compound	symmetry	functional	result
Cd2Te3Zn	P3m1, trigonal	LDA	unit cell volume (Z = 2) 367.2 Å³; volume per atom 30.60 Å³
Cd2Hg2SeTe3	P1, triclinic	PET-OMat-S (machine-learned potential)	volume of the conventional unit cell 561.5 Å³; number of formula units Z 2
BaC2MgO6	R-3, rhombohedral	PBEsol	unit cell volume (hexagonal axes, 30 atoms) 364.1 Å³
Cd3HgS2Te2	P3m1	PBEsol	cell volume V 234.7 Å³; number of atoms in the cell 8